YNi2Al3 in Cmcm by DFT (r2SCAN) => V/N 15.9 Å^3/atom